Within PBE0, polar orthorhombic ZrO2 is found to have a net magnetic moment of 0.00 μB per formula unit.
YNi2Sn (Fm-3m) was studied in r2SCAN meta-GGA, where its net magnetic moment equals 0.00 μB per formula unit.
Within r2SCAN+U, Ni2SiO4 (P-3, #147) (remark: the magnetic order is undecided) is found to have a net magnetic moment of 0.00 μB per formula unit.
Within r2SCAN-L, SmAsO4 (I41/a) (remark: other calculations of this phase find no net moment) is found to have a net magnetic moment of 5.00 μB per formula unit.
Within HSE06 hybrid DFT, LaIrSbO6 (P-31c) (remark: another spin order may be lower) is found to have a net magnetic moment of 1.00 μB per formula unit.
Within DFT (PBE), Lu2Ni3AlSi4 (Ibam) is found to have a net magnetic moment of 0.00 μB per formula unit.
Within DFT (PBEsol), FeCN2 (R-3m, #166) is found to have a net magnetic moment of 0.00 μB per formula unit.
YbPtIn (Pnma, #62) was studied in DFT (PBE), where its net magnetic moment equals 0.00 μB per formula unit.
Within HSE06 hybrid DFT, Bi2MnScO6 (C2/c, #15) is found to have a net magnetic moment of 0.00 μB per formula unit.
Within r2SCAN meta-GGA, HfFeSn (Cmcm, #63) is found to have a net magnetic moment of 0.00 μB per formula unit.
La2GdO4 (P63/mmc, #194) was studied in r2SCAN meta-GGA, where its net magnetic moment equals 0.00 μB per formula unit.
Al2CCl2 (R-3m, #166) was studied in optB86b-vdW, where its net magnetic moment equals 0.00 μB per formula unit.